{"compound": "Rb2NiBr2Cl4", "space_group": "I4/mmm", "method": "r2SCAN+U+rVV10", "E_above_hull [meV per atom]": 150, "mass density [g/cm^3]": 3.71}
{"compound": "Mn(SeO4)2", "space_group": "C2/m", "method": "r2SCAN+rVV10", "E_above_hull [meV per atom]": 172, "E_coh [eV atom⁻¹]": 3.74, "mass density [g/cm^3]": 3.84}
{"compound": "K2PtPu3O12", "space_group": "P1", "method": "r2SCAN meta-GGA", "E_above_hull [meV per atom]": 100, "E_coh [eV atom⁻¹]": 5.06, "mass density [g/cm^3]": 6.12, "formation energy with SOC [eV atom⁻¹]": -2.297}
{"compound": "TlFe(PO4)2", "space_group": "I-4m2", "method": "r2SCAN+U", "E_above_hull [meV per atom]": 92, "mass density [g/cm^3]": 5.70, "formation energy with SOC [eV atom⁻¹]": -1.928}
{"compound": "PbSnTeO6", "space_group": "P-31c", "method": "r2SCAN meta-GGA", "E_above_hull [meV per atom]": 0.0, "E_coh [eV atom⁻¹]": 4.25, "mass density [g/cm^3]": 6.86, "formation energy with SOC [eV atom⁻¹]": -1.381}
{"compound": "SrPb2GeTe4", "space_group": "P2/m", "method": "r2SCAN+rVV10", "E_above_hull [meV per atom]": 73, "E_coh [eV atom⁻¹]": 3.48, "mass density [g/cm^3]": 6.80, "formation energy with SOC [eV atom⁻¹]": -0.649}
{"compound": "Na2Sr3ZrO6", "space_group": "C2/m", "method": "r2SCAN meta-GGA", "E_above_hull [meV per atom]": 70, "E_coh [eV atom⁻¹]": 5.34, "mass density [g/cm^3]": 4.66}
{"compound": "Ge3Te2Se", "space_group": "C2/m", "method": "r2SCAN+rVV10", "E_above_hull [meV per atom]": 73, "E_coh [eV atom⁻¹]": 3.37, "mass density [g/cm^3]": 6.17, "formation energy with SOC [eV atom⁻¹]": -0.047}
{"compound": "Pb3TeSe2", "space_group": "C2/c", "method": "r2SCAN+rVV10", "E_above_hull [meV per atom]": 16, "E_coh [eV atom⁻¹]": 3.46, "mass density [g/cm^3]": 8.18, "formation energy with SOC [eV atom⁻¹]": -0.493}
{"compound": "NaBeInBr4", "space_group": "P21/m", "method": "r2SCAN+rVV10", "E_above_hull [meV per atom]": 11, "E_coh [eV atom⁻¹]": 3.15, "mass density [g/cm^3]": 3.98}
{"compound": "Li2CeMgSe4", "space_group": "P2/m", "method": "r2SCAN meta-GGA", "E_above_hull [meV per atom]": 37, "E_coh [eV atom⁻¹]": 3.96, "mass density [g/cm^3]": 4.59}
{"compound": "NaLiWCl6", "space_group": "P-31c", "method": "r2SCAN+U", "E_above_hull [meV per atom]": 0.0, "mass density [g/cm^3]": 3.31}